LuBe2Si2 [I4/mmm]
functional: r2SCAN
total spin moment per formula unit: 0.00 μB

FeNi2Ge [Fm-3m]
functional: WC
remark: other calculations of this phase find no net moment
net magnetic moment: 3.17 μB per formula unit

Cs3SiF7 [P4/mbm]
functional: r2SCAN
net magnetic moment: 0.00 μB/formula unit

NdCuSi [P6_3/mmc]
functional: PBE
remark: 4f moments left out
total spin moment: 0.00 μB/formula unit

FeCo2Ni [P4/mmm]
functional: r2SCAN
magnetic moment: 7.1 μB per formula unit

CsIn3As2Se2 [I-4m2]
functional: r2SCAN+rVV10
magnetic moment per formula unit: 0.00 μB

TaCN3 [Cmc21]
functional: r2SCAN+rVV10
total magnetic moment per formula unit: 0.00 μB

Ca4Zr4N7 [R3m]
functional: r2SCAN
total spin moment: 0.00 μB/formula unit

Sn4FeAl2O [P-3m1]
functional: r2SCAN
remark: another spin order may be lower
total spin moment: 2.31 μB/formula unit

Rb2SiTe3 [C2/m]
functional: r2SCAN+rVV10
magnetic moment per formula unit: 0.00 μB

La2TiFeO6 [P4/mmm]
functional: HSE06
remark: another spin order may be lower
net moment: 1.60 μB/formula unit

ZrIrAl5 [P4/mmm]
functional: r2SCAN
total magnetic moment per formula unit: 0.00 μ_B